First-principles data

YAlI2Br4 (No. 2) by r2SCAN+D4 => total spin moment per formula unit 0.00 μB
CaPdIn (No. 62) by DFT (r2SCAN) => net moment per formula unit 0.00 μB
ZrCrSe4 (P2/m) by LDA (VWN) => total spin moment 2.22 μB/formula unit
Y2ON (No. 123) by DFT (r2SCAN) => total spin moment 0.00 μB/formula unit
RbMo2SbO8 (No. 13) by DFT (r2SCAN) => magnetic moment 0.00 μB/formula unit
AuCoIn (No. 194) by DFT-PBEsol (remark: another spin order may be lower) => magnetic moment per formula unit 0.70 μB
Be2BPO6 (No. 4) by DFT (r2SCAN) => magnetic moment 0.00 μB/formula unit
uranium nitride chloride (UNCl) (No. 129) by DFT-PBEsol (remark: other calculations of this phase find no net moment) => total spin moment 2.00 μB per formula unit